Calculated properties

formula  symmetry  method  ⟨d_NN⟩ (Zr site, 6-fold coordination) [Å]
ZrSnPtTe6  No. 8  DFT-r2SCAN  2.925